1. monoclinic TiTeS in P2_1/m: r²SCAN+D4, for the best-conducting or the mean polarisation (remark: above a zero of ε1 at 0.28 eV that is too damped to count) energy of the lowest-lying plasmon mode for the most conducting or the mean polarization 6.51 eV
2. triclinic Cu29MgO24(AsO4)4 in P-1: DFT-r2SCAN cell volume per atom 10.7 Å³/atom